Calculated properties

Formula & Symmetry & System & Method & Result & observed \\
\hline
BaRh$_2$Sb$_2$ & P4/nmm, no. 129 & - & r²SCAN+rVV10 & density 8.51 g/cm3; E$_{coh}$ per atom 4.68 eV per atom; N(E$_F$) 0.534 per eV per atom & - \\
MgAu$_2$Sn$_3$Bi$_3$ & R3m, no. 160 & - & r²SCAN & density 8.87 g/cm3; E$_{coh}$ per atom 2.88 eV per atom; N(E$_F$) 0.269 per eV per atom & - \\
PdTl & Pm$\bar{3}$m, no. 221 & - & r²SCAN+rVV10 & density 13.82 g/cm3; energy relative to the most stable decomposition products 65 meV per atom; E$_{coh}$ per atom 3.57 eV per atom; N(E$_F$) 0.29 per eV per atom & - \\
CsNaPd$_4$Si$_4$ & Amm2, no. 38 & - & r²SCAN & density 5.35 g/cm3; energy relative to the most stable decomposition products 31 meV per atom; E$_{coh}$ per atom 4.17 eV per atom; N(E$_F$) 0.18 per eV per atom & - \\
SbSiTe3 & R-3 & - & vdW-DF3-opt2 & density 5.55 g/cm3; energy relative to the most stable decomposition products -33 meV per atom & - \\
HgWO$_4$ (mercury tungstate) & C2/c, no. 15 & - & r²SCAN & density 9.08 g/cm3; energy relative to the most stable decomposition products -29 meV per atom; E$_{coh}$ per atom 5.00 eV per atom & density 9.212 g/cm³ (monoclinic) \\
LiIrO$_3$ & R3c, no. 161 & - & PBEsol & density 8.57 g/cm3; N(E$_F$) 0.58 per eV per atom & - \\
Cs$_2$PdIrO$_4$ & C2/m, no. 12 & - & r²SCAN & density 5.70 g/cm3; E$_{coh}$ per atom 4.09 eV per atom & - \\
NaBeBO3 & P63/m & - & r²SCAN & density 2.50 g/cm3; energy relative to the most stable decomposition products 33 meV per atom; E$_{coh}$ per atom 5.86 eV per atom & - \\
AuGa$_2$ & Fm$\bar{3}$m, no. 225 & under biaxial strain of -1.5% in the (001) plane & PBEsol & density 10.01 g/cm3; mean distance to the closest neighbouring atom 2.628 Å; smallest first-neighbour distance of gold 2.628 Å; longest Au–X distance (X = first-shell neighbor) 2.628 Å; strain perpendicular to the (001) plane 2.100 % & - \\
HfIr$_2$Be & Fm$\bar{3}$m, no. 225 & - & r²SCAN & density 16.40 g/cm3; energy relative to the most stable decomposition products 182 meV per atom; E$_{coh}$ per atom 6.87 eV per atom; N(E$_F$) 0.05 per eV per atom & - \\
POCl$_3$ & Pnma, no. 62 & - & r²SCAN+D4 & density 2.11 g/cm3; energy relative to the most stable decomposition products -82 meV per atom & - \\
UMnB$_4$ & Cmmm, no. 65 & - & PBE & density 9.84 g/cm3; energy relative to the most stable decomposition products -4 meV per atom; E$_{coh}$ per atom 6.45 eV per atom; N(E$_F$) 0.78 per eV per atom & - \\
CaMoF$_6$ & P2$_1$/c, no. 14 & - & r²SCAN+U & density 2.96 g/cm3; energy relative to the most stable decomposition products -34 meV per atom & - \\
LiRh$_2$B$_2$ & Fddd, no. 70 & - & r²SCAN & density 5.79 g/cm3; energy relative to the most stable decomposition products 127 meV per atom; E$_{coh}$ per atom 5.30 eV per atom; N(E$_F$) 0.18 per eV per atom & - \\
LiAgIn$_2$Te$_4$ & I$\bar{4}$2m, no. 121 & - & r²SCAN & density 5.30 g/cm3; energy relative to the most stable decomposition products 8 meV per atom; E$_{coh}$ per atom 2.86 eV per atom & - \\